crystal  symmetry  functional  hole density of states mass [m_e]  effective density of valence states at 300 K [per cm³]  distance to the next valence band of its spin [eV]
dichromium pentoxide (Cr₂O₅)  Cmcm  r2SCAN+U+rVV10  17  1.8e+21  0.03